DFT results

Q: What does r²SCAN+U give for pyroxene SrMnGe2O6?
A: The cell volume (40 atoms) is 523.6 Å³.

Task: estimate the r2SCAN result for Hf3Pd2Al4 (C2/m, no. 12).
Answer: volume of the conventional unit cell (Z = 2) 311.6 Å³ and volume per atom 17.31 Å³

Task: estimate the optB88-vdW result for Zr3Mo3N4 (R32, no. 155).
Answer: volume of the unit cell (hexagonal axes, 30 atoms) 385.0 Å³

Q: What does r2SCAN give for α-quartz SiO2 (P3221)?
A: The unit-cell volume (Z = 3) is 113.6 Å³ and the volume per atom is 12.62 Å³.

Task: estimate the PBEsol result for CaMgSn2 (P4/mmm, no. 123).
Answer: cell volume 98.60 Å³, number of formula units Z 1 and volume per atom 24.65 Å³

Task: estimate the r2SCAN result for KLaTc2O6 (Pmma, no. 51).
Answer: conventional cell volume 248.0 Å³, number of atoms in the cell 20 and volume per atom 12.40 Å³

Task: estimate the PET-OMAD-S (machine-learned potential) result for Ag2Au6InSb (C2, no. 5).
Answer: unit cell volume (20 atoms) 360.1 Å³

Q: What does PBEsol give for CdPbSTe (R3m, no. 160)?
A: The unit cell volume (hexagonal axes, Z = 3) is 314.0 Å³.

Q: What does r2SCAN give for LiLuTiO4 (Pnma, no. 62)?
A: The cell volume V (28 atoms) is 299.3 Å³ and the volume per atom is 10.69 Å³.

Task: estimate the r2SCAN result for MgAuSb (F-43m, no. 216).
Answer: volume of the conventional unit cell 271.8 Å³ and number of atoms in the cell 12

Task: estimate the MACE-MPA-0 (machine-learned potential) result for Be2HgZn3O6 (P3m1, no. 156).
Answer: volume of the unit cell 135.4 Å³ and number of formula units Z 1

Q: What does SOGGA11 give for Rb4F3Br (Pmmm, no. 47)?
A: The conventional cell volume is 303.5 Å³ and the number of atoms in the cell is 8.

Q: What does r2SCAN give for LiZn8Zr9N18 (P3m1)?
A: The cell volume (Z = 1) is 442.1 Å³.

Q: What does revPBE give for Hf3P2S3 (P-62m, no. 189)?
A: The volume of the unit cell is 158.6 Å³ and the number of formula units Z is 1.

Task: estimate the SevenNet-l3i5 (machine-learned potential) result for PtRuGeSi (Pm, no. 6).
Answer: volume of the conventional unit cell 121.4 Å³ and number of formula units Z 2

Q: What does r2SCAN give for NbSi31 (I-43m)?
A: The volume of the unit cell (64 atoms) is 1311 Å³.

Task: estimate the PET-OMAD-S (machine-learned potential) result for CsRbNa2Zn2S4 (C2).
Answer: unit cell volume 508.8 Å³ and number of formula units Z 2

Task: estimate the r2SCAN result for Sr2Sb2O7 (P-1).
Answer: conventional cell volume (Z = 4) 708.0 Å³

Task: estimate the r²SCAN+D3(BJ) result for BiSbTe3 (Pmn21, no. 31).
Answer: unit cell volume (Z = 4) 688.9 Å³

Task: estimate the PBEsol result for SrLaAgSe3 (C2/m).
Answer: unit cell volume 646.6 Å³ and number of formula units Z 4

Task: estimate the PBEsol result for Ga4AsN3 (P-43m, no. 215).
Answer: unit cell volume (Z = 1) 110.5 Å³

Q: What does r2SCAN give for PbHgO2 (R-3m, no. 166)?
A: The cell volume V (hexagonal axes) is 249.3 Å³, the number of formula units Z is 3 and the volume per atom is 20.78 Å³.

Q: What does r²SCAN+U give for Li2Co3I8 (R-3m, no. 166)?
A: The unit cell volume (hexagonal axes, Z = 3) is 1253 Å³ and the volume per atom is 32.12 Å³.

Q: What does rev-vdW-DF2 give for LiHfPtIn (F-43m, no. 216)?
A: The unit-cell volume (16 atoms) is 270.6 Å³.